## potassium tetrachloroiodate in No. 140
r2SCAN+rVV10 results
unit cell volume: 736.1 Å³
number of atoms in the cell: 24

## ordered Mg0.5Zn0.5HfO3 in No. 146
GGA-PBE results
volume of the unit cell (hexagonal axes): 354.5 Å³
number of atoms in the cell: 30

## KB2F7 in C2
GGA-PBE results
unit-cell volume: 428.2 Å³
number of atoms in the cell: 20

## InB7N8 in P-6m2
PBE+D3(BJ) results
unit cell volume (16 atoms): 172.2 Å³

## Ta27Se8S4 in No. 12
r²SCAN results
unit cell volume (78 atoms): 1497 Å³

## Ge3As2Sb in No. 12
r2SCAN+D3(BJ) results
volume of the conventional unit cell: 595.1 Å³
number of formula units Z: 4

## Au3Al in No. 139
GGA-PBEsol results
unit cell volume (Z = 2): 131.0 Å³
volume per atom: 16.37 Å³

## CaAl2Si2-type BaCd2As2 in P-3m1
GGA-PBEsol results
unit cell volume: 133.6 Å³
number of formula units Z: 1

## TaNiGe in No. 62
r²SCAN results
cell volume V (Z = 4): 167.6 Å³

## CoB in I41/amd
MACE-MPA-0 (machine-learned potential) results
cell volume (16 atoms): 125.7 Å³
volume per atom: 7.856 Å³

## Be3PbS4 in No. 215
r²SCAN results
cell volume V: 152.1 Å³
number of formula units Z: 1

## tripotassium vanadate in No. 217
r2SCAN+rVV10 results
unit cell volume (16 atoms): 272.5 Å³